{"compound": "BaMg2Sb2", "space_group": "P-3m1", "system": "element: Sb", "method": "a learned potential, harmonic, at constant volume, on a structure that the potential relaxed and DFT didn't", "harmonic heat capacity at 298 K by a learned potential [J/(mol K)]": 119.0}